formula & symmetry & case & theory & result \\
\hline
FeIr$_{2}$Mn & I$\bar{4}$m2 & - & DFT-r2SCAN & lowest q = 0 optical phonon frequency ν$_{opt}$ (minus sign if imaginary) 119.5 cm^-1 \\
Cu$_{3}$Mg$_{5}$ & Cmmm & - & PET-OMat-S (machine-learned potential) & lowest q = 0 optical phonon frequency ν$_{opt}$ (minus sign if imaginary) 50.02 cm^-1 \\
Ag$_{4}$S$_{5}$Se$_{3}$Si$_{2}$Zn$_{2}$ & P1 & under uniaxial strain of +1.5% in the [100] direction & DFT-r2SCAN & lowest q = 0 optical phonon frequency ν$_{opt}$ (minus sign if imaginary) 31.89 cm^-1; mean electronic dielectric constant ε$_{∞}$ 6.181; mean long-wavelength refractive index 2.486 \\
MoNbPd & P4/nmm & (001) biaxial strain, ε = -2% & CHGNet 0.3.0 (machine-learned potential) & lowest q = 0 optical phonon frequency ν$_{opt}$ (minus sign if imaginary) 58.90 cm^-1 \\
ZrReS2Te2 & P3m1 & - & rev-vdW-DF2 & lowest q = 0 optical phonon frequency ν$_{opt}$ (minus sign if imaginary) 17.74 cm^-1 \\
AlMoNb$_{2}$ & P4/mmm & - & MACE-MPA-0 (machine-learned potential) & lowest q = 0 optical phonon frequency ν$_{opt}$ (minus sign if imaginary) 121.9 cm^-1 \\
CsS$_{2}$Y & R$\bar{3}$m & - & DFT-r2SCAN & lowest q = 0 optical phonon frequency ν$_{opt}$ (minus sign if imaginary) 62.45 cm^-1 \\
Ag$_{5}$FH$_{4}$ & R$\bar{3}$m & - & SevenNet-l3i5 (machine-learned potential) & lowest q = 0 optical phonon frequency ν$_{opt}$ (minus sign if imaginary) -30.81 cm^-1 \\
CHfInSc$_{2}$ & P4/mmm & under uniaxial strain of +0.5% in the [110] direction & MACE-MPA-0 (machine-learned potential) & lowest q = 0 optical phonon frequency ν$_{opt}$ (minus sign if imaginary) 84.67 cm^-1 \\
In$_{5}$Sb$_{3}$SnTe & P1 & - & PET-OMat-S (machine-learned potential) & lowest q = 0 optical phonon frequency ν$_{opt}$ (minus sign if imaginary) 38.92 cm^-1 \\
O$_{3}$S & P2$_{1}$/c & (010) biaxial strain, ε = +1% & rVV10 & lowest q = 0 optical phonon frequency ν$_{opt}$ (minus sign if imaginary) 44.12 cm^-1 \\
CaCuNiSi & P$\bar{6}$m2 & - & DFT-PBEsol & lowest q = 0 optical phonon frequency ν$_{opt}$ (minus sign if imaginary) 58.31 cm^-1; phonon contribution to the basal-plane electrical resistivity at 300 K 7.740 uOhm cm; phonon-limited resistivity along the c axis at 300 K 59.18 uOhm cm; electron-phonon coupling strength λ 0.289; electron mean free path at 300 K 10.59 nm \\
BiSeBr & P63mc & - & PET-MAD-S 1.6+D3(BJ) (machine-learned potential) & lowest q = 0 optical phonon frequency ν$_{opt}$ (minus sign if imaginary) 19.80 cm^-1 \\
MgScSi$_{2}$ & P4/mmm & - & DFT-HSE06 & lowest q = 0 optical phonon frequency ν$_{opt}$ (minus sign if imaginary) 146.6 cm^-1 \\